Simulation summary

[DFT-r2SCAN] Pd7Y3As4 (C2/m, no. 12): colour CIELAB (L*) = 72, colour CIELAB (a*) = -1, colour CIELAB (b*) = -1, colour CIELAB (C*) = 1
[DFT-r2SCAN] InLa2 (P-6m2, no. 187), (0001) facet, terminated by half a plane of La, with LaIn beneath: mean surface energy = 0.87 J/m², mean tensile surface stress averaged over directions = 0.8 N/m
[DFT-r2SCAN] Cr3Se4 (P-1), Ti substituting for Cr (site 1 of 2), 1 in 12: substitution energy = -1.07 eV
[r2SCAN+rVV10] Pb (001) bonded to graphite-structured C (0001) (remark: this method failed its lab check): work of separation = 0.33 J/m², work of adhesion (at most twice the metal's surface energy) = 0.33 J/m², contact angle = 107 degrees [measured: Pb on C (graphite): work of adhesion = 0.075 J/m² (liquid metal, contact angle)]
[DFT-r2SCAN] Ga2Pd2ScBa (P-3m1, no. 164): absorption of a small sphere in water (400 to 700 nm) = 26 μm²/μm³, absorption of a small sphere in water (700 to 1350 nm) = 5.4 μm²/μm³
[DFT-HSE06] In4YNaS8 (R3m, no. 160): calculated band gap = 1.46 eV
[r2SCAN+rVV10] Al2TeS2 (I41md, no. 109): energy above hull = 0.0 meV/atom, cohesive energy = 4.25 eV/atom, density = 3.24 g/cm³, formation energy with spin-orbit coupling = -1.020 eV/atom
[r2SCAN+rVV10 with HSE06 band edges] WO3 (001)/GaP (100) heterointerface: valence offset (film less substrate) = -1.52 eV, conduction offset (film less substrate) = -2.07 eV
[PET-OMAD-S+D3(BJ) (machine-learned potential)] xenon difluoride (XeF2) (I4/mmm, no. 139), under 4 GPa: lowest optical phonon at the zone centre (negative if imaginary) = 169.9 cm⁻¹
[r2SCAN+rVV10] AgTlTeO3 (Iba2, no. 45): hole density of states mass = 13 m_e, effective density of valence states at 300 K = 1.1e+21 per cm³, distance to the next valence band = 0.00 eV
[r2SCAN + SOC] ZnMoV2 (Cmmm, no. 65): orbital moments (spins along b, V) = -0.032 μB, orbital moments (spins along a, V) = -0.028 μB
[r2SCAN+rVV10] C13H16O2 (P21, no. 4): mean Bader charge (C) = 0.14 e, mean Bader charge (H) = 0.03 e, mean Bader charge (O) = -1.14 e